Simulation summary

When Hf₂PtNiSi₄ (Pm) ((001) plane strained biaxially by +0.75%) is calculated with r²SCAN, the N(E) within ~0.2 eV of EF is 0.267 states/eV per atom, the E_strained − E_unstrained is 1.207 meV atom⁻¹ and the mean in-plane stress (negative in compression) is 1.670 GPa.
When Pb(110)/AlNbO₄(001) is calculated with r²SCAN+rVV10, the shortest film–substrate distance is 3.00 Å and the interface dipole potential is 0.244 eV.